* Rh2Si in Pnma: revTPSS total magnetic moment 0.00 μB per formula unit
* VMoSSeTe2 in P3m1: PBE+D3(BJ) (remark: another spin order may be lower) total magnetic moment 0.77 μB per formula unit
* Mn2CoZn in P1: r2SCAN (remark: the magnetic order is undecided) total magnetic moment 2.30 μB per formula unit
* Zr3ON2 in P-3m1: r2SCAN total magnetic moment 0.00 μB per formula unit